First-principles data

Formula, Space group, System, Theory, Remark, Result
K5Y2Si4O13F, P21/m, "K vacancy, site 2e at 0.3 0.25 0.49", r2SCAN with HSE06 band edges, further charges may be stable, acceptor level (−1/0) above E_v 1.40 eV; acceptor level (−1/0) below E_c 4.78 eV
α-Al2O3, -, Cu interstitial (Cu_{i}), DD-RSH-CAM, further charges may be stable, triple donor level (+2/+3) above E_v 1.63 eV; triple donor level (+2/+3) below E_c 8.43 eV; double donor level (+1/+2) above E_v 4.99 eV; double donor level (+1/+2) below E_c 5.07 eV; transition level (−1/+1) above E_v 8.80 eV; transition level (−1/+1) below E_c 1.25 eV
MgHg2S3, Imm2, "Hg on S's site, site 4d at 0 0.16 0.25", DD-RSH-CAM, "From another starting structure this defect rearranged the whole cell, so a lower form exists, its energies are upper limits, and its levels may be wrong", double donor level (+1/+2) above E_v 1.91 eV; double donor level (+1/+2) below E_c 0.04 eV; donor level (0/+1) above E_v 1.95 eV; donor level (0/+1) below E_c 0.01 eV
Na6MgS4, "P63mc, No. 186", "Cl substitutional on S (ClS), 6c position, (x, y, z) = (0.19, 0.81, 0.6)", r2SCAN with HSE06 band edges, -, donor level (0/+1) above E_v 3.49 eV; donor level (0/+1) below E_c 0.07 eV
ScWN3, "P21/m, No. 11", Sc self-interstitial (Sc_{i}), r2SCAN with HSE06 band edges, further charges may be stable, triple donor level (+2/+3) above E_v 1.67 eV; triple donor level (+2/+3) below E_c 0.92 eV
Sr6Pd5O15, "C2, No. 5", H interstitial (H_{i}), DD-RSH-CAM, -, donor level (0/+1) above E_v 2.07 eV; donor level (0/+1) below E_c 1.66 eV; acceptor level (−1/0) above E_v 2.57 eV; acceptor level (−1/0) below E_c 1.17 eV
DyMoO4Cl, "C2/m, No. 12", "Cl-on-O antisite defect (ClO), on the 8j site with fractional coordinates 0.2, 0.31, 0.15", r2SCAN with HSE06 band edges, 4f levels left out, donor level (0/+1) above E_v 2.41 eV; donor level (0/+1) below E_c 1.39 eV
Cu6TaNbSe8, "F-43m, No. 216", "missing Se atom (VSe), 16e site (0.62, 0.62, 0.62)", DFT-HSE06, -, donor level (0/+1) above E_v 0.83 eV; donor level (0/+1) below E_c 1.47 eV; acceptor level (−1/0) above E_v 2.20 eV; acceptor level (−1/0) below E_c 0.10 eV
altaite (PbTe), -, Bi substitutional on Pb (BiPb), DFT-HSE06, further charges may be stable, donor level (0/+1) above E_v 1.15 eV; donor level (0/+1) below E_c 0.00 eV
Mg2B2O5, "P-1, No. 2", "missing Mg atom (VMg), crystallographic site 2i, (x, y, z) = (0.27, 0.63, 0.9)", DFT-HSE06, -, double acceptor level (−2/−1) above E_v 1.57 eV; double acceptor level (−2/−1) below E_c 5.61 eV
HgZnS2, Cm, "Hg vacancy, site 2a at 0 0 0", DFT-HSE06, further charges may be stable, transition level (+2/+4) above E_v 0.12 eV; transition level (+2/+4) below E_c 1.40 eV; transition level (0/+2) above E_v 0.58 eV; transition level (0/+2) below E_c 0.95 eV; transition level (−2/0) above E_v 0.71 eV; transition level (−2/0) below E_c 0.81 eV
SrTiO3, "Imma, No. 74", Nd substitutional on Sr (NdSr), r2SCAN with HSE06 band edges, "By its imaginary polar vibration the perfect crystal would distort at 0 K, and these numbers are for the undistorted form; 4f levels left out", donor level (0/+1) above E_v 3.38 eV; donor level (0/+1) below E_c 0.00 eV
wurtzstannite Cu2ZnSnS4, -, "N substitutional on S (NS), 2a site at (0, 0.67, 0.38)", DFT-HSE06, further charges may be stable, acceptor level (−1/0) above E_v 0.55 eV; acceptor level (−1/0) below E_c 0.67 eV
YBO2Se, "Cmc21, No. 36", "F substitutional on O (FO), 4a site at (0, 0.12, 0.52)", r2SCAN with HSE06 band edges, -, donor level (0/+1) above E_v 2.58 eV; donor level (0/+1) below E_c 0.70 eV; acceptor level (−1/0) above E_v 2.90 eV; acceptor level (−1/0) below E_c 0.38 eV
cassiterite (SnO2), -, Al-In pair (AlSn–InSn), PBE0, Al_Sn–In_Sn(+2) can rearrange into a lower defect; the host may rearrange around Al_Sn–In_Sn(+2); the host may rearrange around Al_Sn–In_Sn(+1), double donor level (+1/+2) above E_v 0.42 eV
MgSnN2, "I-42d, No. 122", Li substitutional on Mg (LiMg), DD-RSH-CAM, -, acceptor level (−1/0) above E_v 1.29 eV; acceptor level (−1/0) below E_c 1.29 eV